crystal, space group, functional, remark, result
tetragonal palladium cobalt silicide Pd6CoSi7, P4/mmm, PET-OMat-S (machine-learned potential), -, volume of the conventional unit cell (Z = 1) 192.9 Å³
rhombohedral K2LiAlF6, -, DFT (r2SCAN), -, volume of the conventional unit cell (hexagonal axes) 741.6 Å³; number of formula units Z 6
monoclinic Sb3GaAlAs5, Cm, DFT (LDA), -, volume of the conventional unit cell 445.5 Å³; number of formula units Z 2; volume per atom 22.28 Å³
rhombohedral Ag-Pd-Sn compound AgPd2Sn4, R-3m, DFT (LDA), -, volume of the conventional unit cell (hexagonal axes) 447.7 Å³; number of atoms in the cell 21; volume per atom 21.32 Å³
tetragonal copper mercury titanium sulfide Cu2HgTiS4, I-42m, AM05, -, volume of the conventional unit cell 319.8 Å³; number of formula units Z 2
monoclinic Ge3W2MoO12, C2/m, r2SCAN+rVV10, -, volume of the conventional unit cell (Z = 4) 728.6 Å³; volume per atom 10.12 Å³
tetragonal scandium zirconium nitride Sc5Zr2N9, P4/mmm, DFT (r2SCAN), -, volume of the conventional unit cell (16 atoms) 194.2 Å³
orthorhombic Hg4PbSiP4, Amm2, DFT (PBEsol), -, volume of the conventional unit cell 463.6 Å³; number of atoms in the cell 20
monoclinic strontium ruthenium boride Sr2Ru3B5, C2, DFT (r2SCAN), -, volume of the conventional unit cell 289.6 Å³; number of atoms in the cell 20; volume per atom 14.48 Å³
Hf2ZrTiN4, P-6m2, AM05, -, volume of the conventional unit cell 87.49 Å³; number of atoms in the cell 8
trigonal indium gallium antimonide InGa2Sb3, P3m1, DFT (PBE), -, volume of the conventional unit cell 193.0 Å³; number of formula units Z 1
tetragonal Hf-Mo-Ru compound Hf5MoRu4, P4/mmm, DFT (r2SCAN), -, volume of the conventional unit cell (Z = 1) 171.2 Å³
rock-salt CuBr, -, hybrid DFT (HSE06), -, volume of the conventional unit cell (8 atoms) 158.3 Å³
Tl3NbS4, P-1, r2SCAN+rVV10, -, volume of the conventional unit cell (16 atoms) 446.9 Å³
trigonal Ti3SbGa2N2, P3m1, hybrid DFT (HSE06), -, volume of the conventional unit cell (8 atoms) 124.7 Å³
trigonal zinc sulfide ZnS, P3m1, PET-MAD-S 1.6+D3(BJ) (machine-learned potential), -, volume of the conventional unit cell 53.14 Å³; number of atoms in the cell 2
orthorhombic ordered Li0.5Na0.5TaSe3, Amm2, PET-OMat-S (machine-learned potential), doubtful: it relaxed to a cell whose proportions differ from the given one's by over 8%, volume of the conventional unit cell (20 atoms) 753.1 Å³
BaMgIn3, I-4m2, DFT (r2SCAN), -, volume of the conventional unit cell 295.1 Å³; number of atoms in the cell 10; volume per atom 29.51 Å³
Pd4Ag5, Immm, hybrid DFT (HSE06), -, volume of the conventional unit cell 294.5 Å³; number of atoms in the cell 18
tetragonal Fe-Co-Pt-Ni compound Fe2CoPt2Ni, P4mm, DFT (PBEsol), -, volume of the conventional unit cell 74.91 Å³; number of atoms in the cell 6
pseudobrookite-type Ga2TiO5, -, DFT (r2SCAN), -, volume of the conventional unit cell (32 atoms) 354.9 Å³
monoclinic ordered Mg0.25Hg0.75Se0.25Te0.75, Cm, MACE-MPA-0 (machine-learned potential), -, volume of the conventional unit cell 554.6 Å³; number of atoms in the cell 16; volume per atom 34.66 Å³
AuAg3, Pmm2, PET-MAD-S 1.6 (machine-learned potential), -, volume of the conventional unit cell 70.22 Å³; number of atoms in the cell 4
trigonal bismuth manganese tantalum oxide BiMnTaO6, P-31c, r2SCAN+U, -, volume of the conventional unit cell (Z = 2) 226.8 Å³